First-principles data

## Li2Co12Ni7 (space group P2/m)
r2SCAN results
remark: the magnetic order is undecided
maximum magnetic moment on an individual atom: 2.02 μ_B
magnetization: 1.33 T
magnitude of the spin polarization at the Fermi level: 59 %
energy advantage of parallel spin alignment over the best alternative arrangement: 0.0 meV per magnetic atom